First-principles data

Task: estimate the PET-OMat-S (machine-learned potential) result for LiAgTa$_{2}$O$_{6}$ (R32).
Answer: unit-cell volume (hexagonal axes, Z = 3) 353.0 Å³

Task: estimate the PBEsol result for PbSi$_{4}$C$_{3}$Ge$_{2}$ (P3m1).
Answer: unit-cell volume (10 atoms) 148.2 Å³

Task: estimate the PBEsol result for In$_{3}$GaBNP$_{4}$ (Cm).
Answer: unit-cell volume 377.6 Å³, number of atoms in the cell 20 and volume per atom 18.88 Å³

Task: estimate the MS1 result for SiGe (R3m).
Answer: unit-cell volume (hexagonal axes) 893.1 Å³ and number of formula units Z 21

Task: estimate the rev-vdW-DF2 result for HfTi$_{4}$S$_{10}$ (P$\bar{3}$m1).
Answer: unit-cell volume 292.5 Å³, number of formula units Z 1 and volume per atom 19.50 Å³

Q: What does MACE-MPA-0 (machine-learned potential) give for TiCu$_{3}$In$_{2}$ (P4/mmm)?
A: The unit-cell volume (Z = 1) is 97.85 Å³ and the volume per atom is 16.31 Å³.

Task: estimate the PBE result for Zr3Fe (Cmcm).
Answer: unit-cell volume 319.5 Å³ and number of atoms in the cell 16

Task: estimate the r2SCAN result for B7NSb6 (R3).
Answer: unit-cell volume (hexagonal axes) 666.2 Å³ and number of atoms in the cell 42